First-principles data

We ran r²SCAN on Zr2Rh3Pt3 in Pmmm and found that its Drude plasma energy ħΩ_p is 4.92 eV, its Fermi-surface rms average of vF is 4.43 ×10⁵ m/s, its resistivity–mean free path product (ρλ) is 10.0 ×10⁻¹⁶ Ω m², its smallest principal plasma frequency is 4.47 eV, its largest principal plasma frequency is 5.21 eV and its ρ0λ along the best axis is 8.80 ×10⁻¹⁶ Ω m².
When Al₅ZnV₆ in Immm, orthorhombic is calculated with r²SCAN, the Drude plasma energy ħΩ_p is 2.57 eV, the Fermi-surface rms average of vF is 3.71 ×10⁵ m/s, the resistivity–mean free path product (ρλ) is 31.5 ×10⁻¹⁶ Ω m², the smallest principal plasma frequency is 2.17 eV, the largest principal plasma frequency is 3.21 eV and the ρ0λ along the best axis is 22.0 ×10⁻¹⁶ Ω m².